compound & space group & case & functional & result & experimental value \\
\hline
Cd$_{2}$SSe & P3m1, trigonal & - & GGA-PBEsol & standard entropy at 298.15 K 159.72 J/(mol K) & - \\
RbYS2 & R3m & - & a learned potential, harmonic, on a structure that the potential relaxed and DFT didn't & first phononic band gap edge ratio from a machine-learned interatomic potential (upper/lower, 1 when there is no gap) 1.11; vibrational zero-point energy calculated with a machine learning force field 31.8 meV per atom; vibrational contribution to the entropy at T = 298 K (ML potential) 134.8 J/(mol K) & - \\
WAs$_{2}$ & C2/m, monoclinic & - & PET-OMAD-S (machine-learned potential) & wavenumber of the lowest-lying optical phonon at the Brillouin zone centre (negative if imaginary) 114.7 cm-1; directionally averaged linear coefficient of thermal expansion (CTE) at room temperature 7.267 ppm/°C; Grüneisen parameter at room temperature 1.369; isobaric heat capacity at room temperature 70.92 J/(mol K); standard entropy at 298.15 K 95.58 J/(mol K) & - \\
niningerite (MgS) & - & at 5 GPa & PET-OMAD-S (machine-learned potential) & directionally averaged linear coefficient of thermal expansion (CTE) at room temperature 7.872 ppm/°C; Grüneisen parameter at room temperature 1.078; isobaric heat capacity at room temperature 44.50 J/(mol K); standard entropy at 298.15 K 47.00 J/(mol K) & MgS (Fm-3m) at ambient pressure: heat capacity 45.6 J/(mol K) (298 K), standard entropy 50.33 J/(mol K) (298.15 K); MgS (cubic, Fm-3m) at ambient pressure: linear thermal expansion coefficient 14.6 10⁻⁶/K \\
rock salt SrTe & - & - & GGA-PBEsol & directionally averaged linear coefficient of thermal expansion (CTE) at room temperature 15.31 ppm/°C; Grüneisen parameter at room temperature 1.458; isobaric heat capacity at room temperature 49.92 J/(mol K); standard entropy at 298.15 K 91.74 J/(mol K) & - \\
Ru$_{2}$SrP$_{2}$ & I4/mmm, tetragonal & - & PBEsol, quasi-harmonic to first order, at constant pressure & molar heat capacity C$_{p}$ at room temperature using the PBEsol functional 113.0 J/(mol K) & - \\
GaSc$_{3}$N$_{4}$ & I4/mmm, tetragonal & - & GGA-PBEsol & wavenumber of the lowest-lying optical phonon at the Brillouin zone centre (negative if imaginary) 92.63 cm-1; directionally averaged linear coefficient of thermal expansion (CTE) at room temperature 11.68 ppm/°C; CTE perpendicular to c at room temperature 13.05 ppm/°C; linear expansion coefficient α$_{∥c}$ at room temperature 8.947 ppm/°C; Grüneisen parameter at room temperature 2.488; isobaric heat capacity at room temperature 159.20 J/(mol K) & - \\
Mg2AgAu & P4/mmm & - & PET-OMAD-S (machine-learned potential) & directionally averaged linear coefficient of thermal expansion (CTE) at room temperature 21.43 ppm/°C; Grüneisen parameter at room temperature 2.189; isobaric heat capacity at room temperature 98.44 J/(mol K); standard entropy at 298.15 K 154.56 J/(mol K) & - \\